## Ge4TeSe3 (R3m, rhombohedral), germanium vacancy, site 9b at 0.16 0.84 0.33
r2SCAN+rVV10 with HSE06 band edges results
remark: Its formation energy is below zero at every Fermi level, so either the crystal takes up this defect in bulk, or a competing phase that would limit it isn't listed
(0/-) defect level above the top of the valence band: 0.00 eV
(0/-) defect level below the bottom of the conduction band: 0.36 eV
(-/2-) defect level above the top of the valence band: 0.01 eV
(-/2-) defect level below the bottom of the conduction band: 0.35 eV

## ternary skutterudite Rh2Ge3Se3, phosphorus substitutional on selenium, site 18f at 0.02 0.19 0.33
r2SCAN with HSE06 band edges results
(0/-) defect level above the top of the valence band: 0.01 eV
(0/-) defect level below the bottom of the conduction band: 0.96 eV

## Ca2Al2Sn2O9 (Pbcn), Sn on Ca's site
r2SCAN with HSE06 band edges results
remark: further charges may be stable
(2+/0) defect level above the top of the valence band: 3.03 eV
(2+/0) defect level below the bottom of the conduction band: 1.81 eV

## orthorhombic ZnSiN2 (Pna21), Si vacancy
r2SCAN with HSE06 band edges results
remark: further charges may be stable
(3-/4-) defect level above the top of the valence band: 3.67 eV
(3-/4-) defect level below the bottom of the conduction band: 1.18 eV